Experimentally, unstrained Zn2SiO4 (willemite, R-3) has a band gap of 5.4 eV. At the DFT (LDA) level, Zn2SiO4-V (-3% biaxial strain in the (001) plane) shows a theoretical smallest direct gap of 2.854 eV.

At the vdW-DF-cx level, In3Sc2Y (space group P4/mmm) (remark: doubtful: it includes the strain energy of another functional's geometry) shows an energy of formation of -0.5 eV per atom.

At the DFT-r2SCAN level, an Al10Au5Gd2Si2(101) slab (space group I4/mmm) (Al termination above Au and Si) shows a tensile surface stress averaged over directions of 0.9 N/m.

At the DFT-r2SCAN level, a Ta5HfC4(100) slab (space group C2/m) (Ta2C termination above HfTaC2) shows an outer atoms move out from slab middle (Ta) of -0.10 Å and an outer atoms move out from slab middle (C) of 0.11 Å.